Calculated properties

When EuFeH$_6$Na (space group F$\bar{4}$3m) is calculated with r2SCAN shifted to the HSE06 gap, the efficiency of an ideal solar cell 0.5 μm thick by direct absorption is 23.3 %.